G0W0@r2SCAN (with r2SCAN's spin-orbit coupling added) predicts that PbSeO3 (P41) has a computed least direct gap by G0W0 with spin-orbit coupling of 5.14 eV and a computed excess of the least direct gap over the band gap by G0W0 with spin-orbit coupling of 0.38 eV.